Computed values

Task: estimate the DFT-r2SCAN result for Li4CoFeO6 (Cm).
Answer: magnetic moment 0.00 μB/formula unit

Task: estimate the DFT-r2SCAN result for Hf2ON2 (P1).
Answer: total spin moment 0.00 μB/formula unit

Task: estimate the DFT-r2SCAN result for Al2Se4Sr (Cccm).
Answer: total magnetic moment 0.00 μB/formula unit

Q: What does DFT-PBEsol give for BGdNi3 (Pm-3m)?
A: The net moment per formula unit is 7.27 μB.

Task: estimate the DFT-r2SCAN result for Al2Pt5Zr (P4/mmm).
Answer: total magnetic moment per formula unit 0.00 μB

Task: estimate the DFT-r2SCAN result for ThRu4As10P2 (C2/m).
Answer: net magnetic moment 0.00 μB per formula unit

Q: What does DFT-r2SCAN give for O6RhSr4 (R-3c) (remark: the magnetic order is undecided)?
A: The magnetic moment is 1.00 μB/formula unit.

Q: What does DFT-r2SCAN give for ScPt2In2 (P-3m1)?
A: The magnetic moment is 0.00 μB per formula unit.

Task: estimate the HSE06+D3 result for zincblende BeS.
Answer: net moment m per formula unit 0.00 μB

Q: What does r²SCAN+rVV10 give for Br6CaRb4 (R-3c)?
A: The net moment per formula unit is 0.00 μB.

Task: estimate the r²SCAN+rVV10 result for Al16Li16S2Se37Zn8 (P1).
Answer: total spin moment 0.00 μB/formula unit

Q: What does DFT-HSE06 give for AuBr6CuRb2 (C2/m)?
A: The total spin moment is 0.00 μB per formula unit.

Task: estimate the DFT-r2SCAN result for Nb4C3S (P-6m2).
Answer: magnetic moment 0.00 μB/formula unit

Task: estimate the DFT-r2SCAN result for KFeS2 (C2/c).
Answer: total spin moment per formula unit 0.00 μB

Q: What does DFT-HSE06 give for BiLi3O6Zn2 (C2/m)?
A: The magnetic moment per formula unit is 0.00 μB.

Task: estimate the DFT-r2SCAN result for KCuHfTeS2 (Cmcm).
Answer: total magnetic moment 0.00 μB per formula unit